DFT results

We ran r²SCAN with HSE06 band edges on an Ag atom occupying a K lattice site (Ag_K) in K3P6N11 (P4_132, cubic) (site 4a at 0.38 0.38 0.38) and found that its N_unpaired (q = +1) is 1, its N_unpaired (q = 0) is 0.00, its N_unpaired (q = -1) is 1 and its N_unpaired (q = -2) is 0.00.
We ran r2SCAN on Y2AuAl6Si4 (R-3m) and found that its unscreened Drude ħω_p is 4.12 eV, its minimum unscreened plasma energy over polarizations is 1.39 eV, its lowest plasmon energy ħω_pl is 15.53 eV, its solar absorptance of an opaque sample is 49 %, its visible light transmittance of a 10 nm film is 24 % and its spectral extent of optical hyperbolicity is 0.48 eV.
When Re9C2N (P-62m) is calculated with rVV10, the density of states within about 0.4 eV of the Fermi energy is 0.421 states/eV per atom.
We ran r2SCAN on CaIrIn5 (P4/mmm, tetragonal) and found that its imaginary dielectric function ε2 (interband only) at 0.5 eV is 33, its imaginary dielectric function ε2 (interband only) at 0.75 eV is 31, its imaginary dielectric function ε2 (interband only) at 1 eV is 35, its imaginary dielectric function ε2 (interband only) at 1.25 eV is 39, its imaginary dielectric function ε2 (interband only) at 1.5 eV is 36 and its imaginary dielectric function ε2 (interband only) at 2 eV is 21.
When La8Sn5Sb (I-4, tetragonal) is calculated with r2SCAN, the ρλ product along the least favorable axis is 52.4 ×10⁻¹⁶ Ω m².
We ran r2SCAN on Tb3WO6(BO3) (P6_3, hexagonal) (at 300 K) and found that its percentage ratio of third-order to harmonic forces under classical thermal sampling is 14, its four-phonon percentage of the total scattering rate of heat-carrying phonons is 5 and its percent of lattice heat conduction due to interband phonon tunneling is 14.
When Cs2RbTiCl6 (C2/m, monoclinic) is calculated with r²SCAN+U+rVV10, the centre of gravity of the occupied Cl 3p states with respect to the top of the valence band is -2.89 eV.
When a Cr atom occupying a Ge lattice site (Cr_Ge) in ordered GeSe0.75S0.25 (P-1, triclinic) (site 2i at 0.24 0.62 0.62) is calculated with HSE06, the ε(0/-) − Ev is 1.36 eV and the Ec − ε(0/-) is 0.10 eV.
We ran r2SCAN on Y3Au3Sb4 (I-43d) (at 300 K) and found that its percentage ratio of third-order to harmonic forces under classical thermal sampling is 20, its four-phonon percentage of the total scattering rate of heat-carrying phonons is 5 and its percent of lattice heat conduction due to interband phonon tunneling is 10.
When Y5Sn3Se (P6_3/mcm, hexagonal) is calculated with r2SCAN, the plasma frequency ωp is 1.55 eV, the Fermi velocity vF (rms) is 2.20 ×10⁵ m/s, the ρλ is 49.1 ×10⁻¹⁶ Ω m², the ħω_p,min is 1.49 eV, the maximum plasma frequency is 1.68 eV and the resistivity scaling figure of merit ρλ for the best axis is 37.6 ×10⁻¹⁶ Ω m².
We ran r2SCAN on L12 Pt3Sn (Pm-3m) and found that its plasma frequency ωp is 2.36 eV, its Fermi velocity vF (rms) is 3.37 ×10⁵ m/s and its ρλ is 31.9 ×10⁻¹⁶ Ω m².
When CaCrP2O7 (P-1, triclinic) (at 600 K) is calculated with r²SCAN+U, the κL is 2.1 W m⁻¹ K⁻¹, the lattice thermal conductivity without isotope scattering is 2.1 W m⁻¹ K⁻¹, the lattice thermal conductivity at a grain size of 100 nm is 1.9 W m⁻¹ K⁻¹, the phononic thermal diffusivity is 0.71 mm²/s, the isochoric heat capacity per unit volume is 2.96 MJ/(m³ K) and the heat-capacity-weighted anharmonic phonon linewidth as a percentage of frequency is 4.5.